IrB [P63/mmc] was studied in r²SCAN, where its E_hull equals 36 meV per atom, its atomisation energy per atom equals 6.88 eV atom⁻¹, its DOS at E_F equals 0.14 per eV per atom, its bare Sommerfeld coefficient equals 0.64 mJ/(mol K²), its ρ equals 16.19 g/cm3 and its formation energy with SOC equals -0.197 eV atom⁻¹.

CaLaIrPd [F-43m] was studied in r²SCAN, where its E_hull equals 97 meV per atom, its atomisation energy per atom equals 4.95 eV atom⁻¹, its DOS at E_F equals 0.21 per eV per atom, its bare Sommerfeld coefficient equals 1.96 mJ/(mol K²), its ρ equals 8.99 g/cm3 and its formation energy with SOC equals -0.618 eV atom⁻¹.

Within r²SCAN, Sr2Ca3Au2 [C2/m] is found to have an E_hull of 23 meV per atom, an atomisation energy per atom of 2.91 eV atom⁻¹, a DOS at E_F of 0.77 per eV per atom, a bare Sommerfeld coefficient of 12.67 mJ/(mol K²), a ρ of 4.71 g/cm3 and a formation energy with SOC of -0.535 eV atom⁻¹.

Within r²SCAN, FeRh6B3 [Cm] is found to have an E_hull of 40 meV per atom, an atomisation energy per atom of 5.88 eV atom⁻¹, a DOS at E_F of 0.68 per eV per atom, a bare Sommerfeld coefficient of 16.1 mJ/(mol K²) and a ρ of 10.27 g/cm3.